## Zr6Ni16SiAs6 (Fm-3m, No. 225)
GGA-PBE results
total magnetic moment per formula unit: 0.00 μB

## Ti6O (titanium oxide) (P-31c, No. 163)
GGA-PBE results
net magnetic moment: 0.00 μB/formula unit

## Na2MgCrF7 weberite
PBE+U results
total magnetic moment: 3.00 μB/formula unit

## Cs2TlBr3 (cesium thallium bromide) (P-3m1, No. 164)
GGA-PBE results
net magnetic moment: 0.00 μB per formula unit